First-principles data

| Formula | Space group | Functional | Vzz(Pd) [×10²¹ V/m²] | Electric field gradient asymmetry η at the palladium nucleus | Absolute value of the nuclear quadrupole coupling constant of palladium [MHz] | Highest zero-field quadrupole resonance frequency of the Pd nuclei [MHz] |
|---|---|---|---|---|---|---|
| SrYPd2 | P4/mmm | DFT-r2SCAN | -2.36 | 0.00 | 37.6 | 11.3 |